{"compound": "GaLa4Rh2", "space_group": "Cc", "method": "DFT-r2SCAN", "remark": "metallic, and in good metals electrons carry most of the heat", "bulk over shear modulus": 2.81, "longitudinal sound speed [km/s]": 3.21, "transverse sound speed [km/s]": 1.58, "mean sound speed [km/s]": 1.77, "Debye temperature [K]": 175, "minimum lattice thermal conductivity [W/(m K)]": 0.39}
{"compound": "C2NbSc2", "space_group": "R-3m", "method": "DFT-r2SCAN", "remark": "metallic, and in good metals electrons carry most of the heat", "bulk over shear modulus": 2.78, "longitudinal sound speed [km/s]": 6.39, "transverse sound speed [km/s]": 3.15, "mean sound speed [km/s]": 3.54, "Debye temperature [K]": 430, "minimum lattice thermal conductivity [W/(m K)]": 1.2}
{"compound": "Ni2Te3Zr", "space_group": "P21/m", "method": "r²SCAN+rVV10", "remark": "metallic, and in good metals electrons carry most of the heat", "bulk over shear modulus": 2.01, "longitudinal sound speed [km/s]": 2.81, "transverse sound speed [km/s]": 1.54, "mean sound speed [km/s]": 1.72, "Debye temperature [K]": 177, "minimum lattice thermal conductivity [W/(m K)]": 0.39}
{"compound": "Hf6CoAs2", "space_group": "P-62m", "method": "DFT-r2SCAN", "remark": "metallic, and in good metals electrons carry most of the heat", "bulk over shear modulus": 1.66, "longitudinal sound speed [km/s]": 4.56, "transverse sound speed [km/s]": 2.63, "mean sound speed [km/s]": 2.92, "Debye temperature [K]": 328, "minimum lattice thermal conductivity [W/(m K)]": 0.78}
{"compound": "ordered In0.5Al0.5F3", "space_group": "P-31c", "method": "DFT-r2SCAN", "bulk over shear modulus": 1.15, "longitudinal sound speed [km/s]": 4.79, "transverse sound speed [km/s]": 3.04, "mean sound speed [km/s]": 3.34, "Debye temperature [K]": 435, "minimum lattice thermal conductivity [W/(m K)]": 1.2}
{"compound": "MgSc4", "space_group": "I4/mmm", "method": "DFT-r2SCAN", "remark": "metallic, and in good metals electrons carry most of the heat", "bulk over shear modulus": 1.66, "longitudinal sound speed [km/s]": 5.90, "transverse sound speed [km/s]": 3.41, "mean sound speed [km/s]": 3.78, "Debye temperature [K]": 387, "minimum lattice thermal conductivity [W/(m K)]": 0.83}
{"compound": "AsPVW", "space_group": "Pmn21", "method": "DFT-r2SCAN", "remark": "metallic, and in good metals electrons carry most of the heat", "bulk over shear modulus": 1.47, "longitudinal sound speed [km/s]": 5.64, "transverse sound speed [km/s]": 3.37, "mean sound speed [km/s]": 3.73, "Debye temperature [K]": 450, "minimum lattice thermal conductivity [W/(m K)]": 1.1}
{"compound": "CaO8P2Sn", "space_group": "C2/m", "method": "DFT-r2SCAN", "bulk over shear modulus": 1.47, "longitudinal sound speed [km/s]": 6.23, "transverse sound speed [km/s]": 3.72, "mean sound speed [km/s]": 4.12, "Debye temperature [K]": 527, "minimum lattice thermal conductivity [W/(m K)]": 1.4}
{"compound": "BaMg3Ga", "space_group": "P21/m", "method": "DFT-r2SCAN", "remark": "metallic, and in good metals electrons carry most of the heat", "bulk over shear modulus": 1.51, "longitudinal sound speed [km/s]": 3.98, "transverse sound speed [km/s]": 2.36, "mean sound speed [km/s]": 2.62, "Debye temperature [K]": 257, "minimum lattice thermal conductivity [W/(m K)]": 0.53}
{"compound": "CrTeBr", "space_group": "P3m1", "method": "r²SCAN+rVV10", "bulk over shear modulus": 1.72, "longitudinal sound speed [km/s]": 2.94, "transverse sound speed [km/s]": 1.68, "mean sound speed [km/s]": 1.87, "Debye temperature [K]": 186, "minimum lattice thermal conductivity [W/(m K)]": 0.39}
{"compound": "ordered BaAg2Sb0.5As1.5", "space_group": "P-4m2", "method": "DFT-r2SCAN", "remark": "metallic, and in good metals electrons carry most of the heat", "bulk over shear modulus": 2.81, "longitudinal sound speed [km/s]": 3.59, "transverse sound speed [km/s]": 1.76, "mean sound speed [km/s]": 1.98, "Debye temperature [K]": 203, "minimum lattice thermal conductivity [W/(m K)]": 0.47}
{"compound": "Fe2Ge2Sc", "space_group": "I4/mmm", "method": "DFT-r2SCAN", "remark": "metallic, and in good metals electrons carry most of the heat", "bulk over shear modulus": 2.25, "longitudinal sound speed [km/s]": 5.44, "transverse sound speed [km/s]": 2.88, "mean sound speed [km/s]": 3.22, "Debye temperature [K]": 384, "minimum lattice thermal conductivity [W/(m K)]": 1.0}